Calculated properties

- Zr4CN [I41md]: PBEsol volume of the conventional unit cell 388.5 Å³, number of atoms in the cell 24, volume per atom 16.19 Å³
- AcTeBr [Pnma]: r2SCAN volume of the conventional unit cell 485.6 Å³, number of formula units Z 4
- Sn3Si2Ge3 [Cm]: PBE volume of the conventional unit cell (16 atoms) 438.3 Å³
- YCu4Ag [F-43m]: LDA volume of the conventional unit cell (24 atoms) 330.8 Å³
- NiCu7 [Fm-3m]: r2SCAN volume of the conventional unit cell 361.0 Å³, number of formula units Z 4
- CaCr6Sn [R-3]: r2SCAN volume of the conventional unit cell (hexagonal axes) 431.5 Å³, number of formula units Z 3
- TaNbCN [P3m1]: r2SCAN volume of the conventional unit cell 54.16 Å³, number of atoms in the cell 4, volume per atom 13.54 Å³
- Sr3Tm2Si5 [Cmcm]: r2SCAN volume of the conventional unit cell (40 atoms) 975.6 Å³